Computed values

half-Heusler ScPtSb by hybrid DFT (HSE06) → theoretical Eg 0.9 eV
hexagonal V3MnGa2N2 (space group P6_3/mmc, #194) by DFT (r2SCAN) → B0 158 GPa
monoclinic MgCo3P8O24 (space group C2, #5) by r²SCAN+U → electron density-of-states effective mass 21 m₀, effective density of states in the conduction band at 300 K 2.5e+21 per cm³, separation between the lowest conduction band and the next one of the same spin 0.00 eV, valence band DOS mass 18 m₀, effective DOS Nv (T = 300 K) 2e+21 per cm³, VB1–VB2 splitting in the spin channel of the VBM 0.00 eV
triclinic SnV3O8 (space group P1, #1), at 600 K by r²SCAN+U → frequency below which phonons contribute 50% of κL 84 1/cm, frequency below which phonons contribute 90% of κL 259 1/cm